DFT results

r2SCAN gives orthorhombic ZnHfN2 (Pna2_1, #33) a cell volume of 213.9 Å³ and a number of formula units Z of 4.
r2SCAN gives orthorhombic Pd2ZrTe4 (Cmcm, #63) a cell volume of 693.0 Å³ and a number of formula units Z of 4.
r2SCAN predicts that tetragonal Li2PdCuH (P4/mmm, #123) has a cell volume (5 atoms) of 54.10 Å³.
r2SCAN+D3(BJ)-ATM gives TiPd5Si (P4/mmm) a cell volume of 103.7 Å³ and a number of atoms in the cell of 7.
r2SCAN+rVV10 gives triclinic C14H14O3P2S (P-1, #2) a cell volume (Z = 2) of 694.3 Å³.
PBE predicts that rhombohedral Li2VNbO6 (R3, #146) has a cell volume (hexagonal axes, 30 atoms) of 311.0 Å³ and a volume per atom of 10.37 Å³.
PET-MAD-S 1.6 (machine-learned potential) gives orthorhombic BeCd3Se2Te2 (Pmm2, #25) a cell volume (8 atoms) of 228.4 Å³ and a volume per atom of 28.55 Å³.
PBEsol predicts that monoclinic K2InBr5 (C2, #5) has a cell volume of 625.3 Å³ and a number of atoms in the cell of 16.
LDA gives monoclinic Y2Al3Si2 (C2/m, #12) a cell volume (Z = 2) of 253.7 Å³.
PBEsol gives InAuO (P4/mmm) a cell volume of 51.26 Å³ and a number of atoms in the cell of 3.
r2SCAN gives tetragonal Hf2Os3Ga2 (I4/mmm, #139) a cell volume (Z = 2) of 221.2 Å³.
PET-MAD-S 1.6 (machine-learned potential) predicts that TlSe-type InTlTe2 has a cell volume of 511.0 Å³, a number of atoms in the cell of 16 and a volume per atom of 31.94 Å³.
r2SCAN+rVV10 gives triclinic Cr2SiSe5 (P-1, #2) a cell volume (Z = 8) of 1487 Å³.
PBEsol gives cubic LuNi4Al (F-43m, #216) a cell volume of 310.3 Å³ and a number of atoms in the cell of 24.
r2SCAN predicts that Na2Al2O(BO3)2 (C2) has a cell volume of 307.3 Å³ and a number of formula units Z of 2.
r2SCAN+rVV10 gives orthorhombic Ag2Ti2VO6(PO4) (Pna2_1, #33) a cell volume (Z = 4) of 840.3 Å³.
r2SCAN predicts that InGaAlP3 (Cc) has a cell volume (Z = 4) of 528.6 Å³.
rev-vdW-DF2 predicts that triclinic NbI5 (niobium pentaiodide) (P-1, #2) has a cell volume of 454.7 Å³ and a number of atoms in the cell of 12.
r2SCAN predicts that hexagonal Zr3Nb2GaSi3 (P6_3/mcm, #193) has a cell volume of 311.9 Å³ and a number of atoms in the cell of 18.
r2SCAN gives triclinic Al2Cr2S5 (P1, #1) a cell volume of 177.8 Å³, a number of formula units Z of 1 and a volume per atom of 19.75 Å³.
MACE-MPA-0 (machine-learned potential) gives orthorhombic Nd2MnO4 (Fmmm, #69) (remark: doubtful: it relaxed to a cell whose proportions differ from the given one's by over 8%) a cell volume (Z = 4) of 388.2 Å³ and a volume per atom of 13.87 Å³.
PBE predicts that Li5Ga2 (R-3m) has a cell volume (hexagonal axes) of 331.6 Å³ and a number of formula units Z of 3.
rigid-ion Morse (force field) gives tetragonal BaMgO2 (P4/nmm, #129) a cell volume of 121.8 Å³, a number of atoms in the cell of 8 and a volume per atom of 15.22 Å³.
r2SCAN, at 300 K with vibrations gives La3S4 (I-43d) a cell volume of 682.1 Å³ and a number of atoms in the cell of 28.
r2SCAN predicts that tetragonal Ba5Mn2Cu2Al2As6Te2 (I-4m2, #119) has a cell volume (38 atoms) of 973.9 Å³.
PBEsol predicts that cubic Cu3SbTe4 (P-43m, #215) has a cell volume of 217.3 Å³, a number of formula units Z of 1 and a volume per atom of 27.16 Å³.
PBEsol gives LuScMn2Fe2C4 (C2) a cell volume of 210.4 Å³ and a number of atoms in the cell of 20.
HSE06 gives AlB2-type TiB2 (P6/mmm) a cell volume (3 atoms) of 25.18 Å³.
vdW-DF2 gives bromargyrite (silver(I) bromide) a cell volume (Z = 4) of 223.4 Å³ and a volume per atom of 27.93 Å³.
r2SCAN gives Ga3PO7 (R3m) a cell volume (hexagonal axes) of 366.3 Å³ and a number of formula units Z of 3.
rev-vdW-DF2 predicts that monoclinic BaSrBi4O8 (Cm, #8) has a cell volume of 527.0 Å³ and a number of formula units Z of 2.
r2SCAN predicts that monoclinic Na2LiYIn2S6 (C2/m, #12) has a cell volume of 502.3 Å³ and a number of atoms in the cell of 24.